[PBEsol] Sr2Pb in Pnma: unit cell volume = 450.8 Å³, number of formula units Z = 4
[MACE-MPA-0 (machine-learned potential)] Sc4AlInN6 in Cm, No. 8: unit cell volume = 269.5 Å³, number of formula units Z = 2